First-principles data

monoclinic AlPt$_2$Sr$_2$ (#15) / DFT-r2SCAN / CIELAB lightness: 81 / color coordinate a*: -3 / color parameter b*: 7 / chroma C*: 8
orthorhombic Ca$_4$Cu$_3$Ga (#25) / DFT-r2SCAN / CIELAB lightness: 84 / color coordinate a*: -3 / color parameter b*: 9 / chroma C*: 9
cubic NSnY$_3$ (#221) / DFT-r2SCAN / CIELAB lightness: 62 / color coordinate a*: 16 / color parameter b*: -12 / chroma C*: 20
tetragonal InMg$_2$PtSr (#107) / DFT-r2SCAN / CIELAB lightness: 85 / color coordinate a*: 0.00 / color parameter b*: 11 / chroma C*: 11
Ca4ZnAl (P4/mmm) / DFT-r2SCAN / CIELAB lightness: 86 / color coordinate a*: -4 / color parameter b*: 20 / chroma C*: 20
orthorhombic GaNb$_3$Si (#65) / DFT-r2SCAN / CIELAB lightness: 76 / color coordinate a*: 2 / color parameter b*: 1 / chroma C*: 2
rhombohedral BaGaPtSr (#160) / r2SCAN+rVV10 / CIELAB lightness: 75 / color coordinate a*: -2 / color parameter b*: 2 / chroma C*: 3
MgPt2Ge (Cmcm) / DFT-r2SCAN / CIELAB lightness: 78 / color coordinate a*: 1 / color parameter b*: 2 / chroma C*: 2